Calculated properties

lanthanum hydride (La2H5) (I4_1/amd) / r²SCAN / distance to the convex hull 0.0 meV atom⁻¹ / atomisation energy per atom 3.51 eV atom⁻¹ / Fermi-level density of states 0.17 per eV per atom / bare electronic specific heat coefficient γ 2.80 mJ/(mol K²) / volumetric mass density 5.30 g/cm³
Ba2AgAu3Bi4 (P-4m2) / r²SCAN+rVV10 / distance to the convex hull 24 meV atom⁻¹ / atomisation energy per atom 3.47 eV atom⁻¹ / Fermi-level density of states 0.36 per eV per atom / bare electronic specific heat coefficient γ 8.5 mJ/(mol K²) / volumetric mass density 10.51 g/cm³ / formation energy with SOC -0.519 eV atom⁻¹
B2CoEu2O6 (C2/m) / r²SCAN+U / distance to the convex hull 82 meV atom⁻¹ / Fermi-level density of states 0.35 per eV per atom / bare electronic specific heat coefficient γ 9.1 mJ/(mol K²) / volumetric mass density 6.41 g/cm³
Mn2Ni3Pt2 intermetallic (C2/m) / r²SCAN / distance to the convex hull 103 meV atom⁻¹ / atomisation energy per atom 4.87 eV atom⁻¹ / Fermi-level density of states 0.73 per eV per atom / bare electronic specific heat coefficient γ 12.11 mJ/(mol K²) / volumetric mass density 12.44 g/cm³ / formation energy with SOC -0.325 eV atom⁻¹
Cl2Cu3F6Ru (C2/m) / r²SCAN / distance to the convex hull 77 meV atom⁻¹ / atomisation energy per atom 3.62 eV atom⁻¹ / Fermi-level density of states 0.47 per eV per atom / bare electronic specific heat coefficient γ 13.2 mJ/(mol K²) / volumetric mass density 4.55 g/cm³
chromium aluminum boride (CrAlB4) (Immm) / r²SCAN / distance to the convex hull 31 meV atom⁻¹ / atomisation energy per atom 5.50 eV atom⁻¹ / Fermi-level density of states 0.14 per eV per atom / bare electronic specific heat coefficient γ 2.04 mJ/(mol K²) / volumetric mass density 4.18 g/cm³
ordered SrMg0.5Zn1.5 (Fmmm) / r²SCAN / distance to the convex hull 58 meV atom⁻¹ / atomisation energy per atom 1.77 eV atom⁻¹ / Fermi-level density of states 0.74 per eV per atom / bare electronic specific heat coefficient γ 5.25 mJ/(mol K²) / volumetric mass density 4.04 g/cm³
CaGaSb (Cmcm) / r²SCAN+rVV10 / distance to the convex hull 0.0 meV atom⁻¹ / atomisation energy per atom 3.47 eV atom⁻¹ / Fermi-level density of states 0.08 per eV per atom / bare electronic specific heat coefficient γ 0.60 mJ/(mol K²) / volumetric mass density 4.72 g/cm³ / formation energy with SOC -0.791 eV atom⁻¹
VMnFeAl intermetallic (F-43m) / r²SCAN / distance to the convex hull 60 meV atom⁻¹ / atomisation energy per atom 4.29 eV atom⁻¹ / Fermi-level density of states 0.79 per eV per atom / bare electronic specific heat coefficient γ 7.44 mJ/(mol K²) / volumetric mass density 5.88 g/cm³
Zr4NbPd3 (P4/mmm) / r²SCAN / distance to the convex hull 91 meV atom⁻¹ / atomisation energy per atom 5.62 eV atom⁻¹ / Fermi-level density of states 0.92 per eV per atom / bare electronic specific heat coefficient γ 17.44 mJ/(mol K²) / volumetric mass density 8.51 g/cm³
Fe5Co3 intermetallic (Immm) / r²SCAN / distance to the convex hull 1 meV atom⁻¹ / atomisation energy per atom 4.87 eV atom⁻¹ / Fermi-level density of states 0.32 per eV per atom / bare electronic specific heat coefficient γ 6.00 mJ/(mol K²) / volumetric mass density 8.25 g/cm³
Ca2Mg2Zn (C2/c) / r²SCAN / distance to the convex hull 59 meV atom⁻¹ / atomisation energy per atom 1.93 eV atom⁻¹ / Fermi-level density of states 0.67 per eV per atom / bare electronic specific heat coefficient γ 7.85 mJ/(mol K²) / volumetric mass density 2.35 g/cm³
Sc5Ni6Al (Immm) / r²SCAN / distance to the convex hull 45 meV atom⁻¹ / atomisation energy per atom 4.79 eV atom⁻¹ / Fermi-level density of states 0.60 per eV per atom / bare electronic specific heat coefficient γ 17.0 mJ/(mol K²) / volumetric mass density 5.60 g/cm³
Ti2IrAuAl2 (P-6m2) / r²SCAN / distance to the convex hull 58 meV atom⁻¹ / atomisation energy per atom 5.24 eV atom⁻¹ / Fermi-level density of states 0.43 per eV per atom / bare electronic specific heat coefficient γ 6.12 mJ/(mol K²) / volumetric mass density 9.57 g/cm³ / formation energy with SOC -0.736 eV atom⁻¹
nickel copper germanide (Ni3Cu2Ge2) (R-3m) / r²SCAN / distance to the convex hull 64 meV atom⁻¹ / atomisation energy per atom 4.34 eV atom⁻¹ / Fermi-level density of states 0.44 per eV per atom / bare electronic specific heat coefficient γ 7.21 mJ/(mol K²) / volumetric mass density 8.80 g/cm³
La3NiIn5 (P-62m) / r²SCAN / distance to the convex hull 9 meV atom⁻¹ / atomisation energy per atom 3.78 eV atom⁻¹ / Fermi-level density of states 0.44 per eV per atom / bare electronic specific heat coefficient γ 9.36 mJ/(mol K²) / volumetric mass density 7.30 g/cm³